Calculations on K2CoF4 (space group C2/m) with r²SCAN+U yield a magnetization M of 0.0 μB per atom.